{"formula": "In4As3P", "sg": "P-43m", "xc": "MACE-MPA-0 (machine-learned potential)", "unit cell volume (8 atoms) [Å³]": 231.0, "volume per atom [Å³]": 28.87}
{"formula": "Sc4RhAu2Zn", "sg": "R-3m", "xc": "r²SCAN", "unit-cell volume (hexagonal axes, 24 atoms) [Å³]": 443.8}
{"formula": "Pb2MgF6", "sg": "I4/mmm", "xc": "r2SCAN+rVV10", "conventional cell volume [Å³]": 237.6, "number of atoms in the cell": 18}
{"formula": "C2H7BaO8P", "sg": "P2_1/c", "xc": "r2SCAN+rVV10", "unit cell volume [Å³]": 773.7, "number of formula units Z": 4}
{"formula": "ScZr2N3", "sg": "P-3m1", "xc": "PBEsol", "conventional cell volume [Å³]": 69.43, "number of atoms in the cell": 6}
{"formula": "BaCu2TiO3Se", "sg": "P1", "xc": "r²SCAN", "unit-cell volume (Z = 1) [Å³]": 137.9}
{"formula": "Rb2ZnSiTe4", "sg": "I-42m", "xc": "r²SCAN", "unit cell volume (16 atoms) [Å³]": 549.4}
{"formula": "SrHfCoAs2", "sg": "I-4m2", "xc": "PET-OMat-S (machine-learned potential)", "cell volume V (10 atoms) [Å³]": 216.7}
{"formula": "Fe4CoNi2Ir", "sg": "P4/mmm", "xc": "r²SCAN", "unit-cell volume [Å³]": 95.92, "number of formula units Z": 1}
{"formula": "RbP11", "sg": "P2_1/m", "xc": "r2SCAN+rVV10", "volume of the unit cell [Å³]": 1133, "number of atoms in the cell": 48, "volume per atom [Å³]": 23.60}
{"formula": "In2Ga3AsSb4", "sg": "R3m", "xc": "PET-MAD-S 1.6 (machine-learned potential)", "conventional cell volume (hexagonal axes, 30 atoms) [Å³]": 900.0}
{"formula": "zirconium silicate", "sg": "P2", "xc": "SevenNet-l3i5+D3(BJ) (machine-learned potential)", "volume of the conventional unit cell (Z = 3) [Å³]": 280.8, "volume per atom [Å³]": 15.60}
{"formula": "Mg7Co4CuH24", "sg": "R3m", "xc": "r²SCAN", "cell volume (hexagonal axes) [Å³]": 776.5, "number of atoms in the cell": 108}
{"formula": "Pd3CoAg2", "sg": "P4/mmm", "xc": "HSE06", "conventional cell volume (6 atoms) [Å³]": 92.65}
{"formula": "Au4InSb", "sg": "R3", "xc": "PET-OMAD-S (machine-learned potential)", "unit cell volume (hexagonal axes) [Å³]": 353.0, "number of atoms in the cell": 18}
{"formula": "B2 ScPt", "xc": "rVV10", "cell volume V [Å³]": 36.74, "number of formula units Z": 1}
{"formula": "RbIrS2", "sg": "R-3m", "xc": "SOGGA", "unit-cell volume (hexagonal axes) [Å³]": 243.3, "number of formula units Z": 3}
{"formula": "A15 Nb3Rh", "xc": "WC", "volume of the unit cell (Z = 2) [Å³]": 133.7}
{"formula": "Sr3Lu2O5Te", "sg": "P4/mmm", "xc": "SevenNet-l3i5 (machine-learned potential)", "unit cell volume (11 atoms) [Å³]": 210.6}
{"formula": "Co2AlPb2", "sg": "P-3m1", "xc": "EAM (force field)", "unit-cell volume [Å³]": 108.6, "number of formula units Z": 1}
{"formula": "SrMg2Hg6", "sg": "Immm", "xc": "HSE06", "conventional cell volume [Å³]": 454.6, "number of atoms in the cell": 18}
{"formula": "lead hafnate", "sg": "I4/m", "xc": "r2SCAN+rVV10", "cell volume [Å³]": 661.8, "number of atoms in the cell": 40}
{"formula": "pyrochlore gadolinium ruthenate", "xc": "r²SCAN", "unit cell volume [Å³]": 1071, "number of atoms in the cell": 88}
{"formula": "Ag3SbO4", "sg": "P-43n", "xc": "HSE12", "volume of the unit cell [Å³]": 252.2, "number of formula units Z": 2}
{"formula": "Al4Zr3C6", "sg": "R-3m", "xc": "SevenNet-l3i5 (machine-learned potential)", "conventional cell volume (hexagonal axes, Z = 3) [Å³]": 480.9}
{"formula": "antifluorite dicalcium stannide", "xc": "PET-OMAD-S (machine-learned potential)", "cell volume V [Å³]": 415.9, "number of formula units Z": 4}
{"formula": "GdGaF6", "sg": "R-3", "xc": "r²SCAN", "conventional cell volume (hexagonal axes) [Å³]": 363.6, "number of atoms in the cell": 24}
{"formula": "Zr4SnGe", "sg": "Imma", "xc": "r²SCAN", "unit cell volume [Å³]": 518.8, "number of atoms in the cell": 24}
{"formula": "TlAlZr2O6", "sg": "Amm2", "xc": "PBEsol", "unit cell volume (20 atoms) [Å³]": 355.4}
{"formula": "Sc8NiGa3", "sg": "P6_3mc", "xc": "r²SCAN", "unit cell volume (Z = 2) [Å³]": 481.2}
{"formula": "Co2TaSbO6", "sg": "R3", "xc": "r2SCAN+U+rVV10", "conventional cell volume (hexagonal axes, 30 atoms) [Å³]": 348.3, "volume per atom [Å³]": 11.61}
{"formula": "SrMg4Ge3", "sg": "P4/mmm", "xc": "PBEsol", "cell volume (Z = 1) [Å³]": 178.9}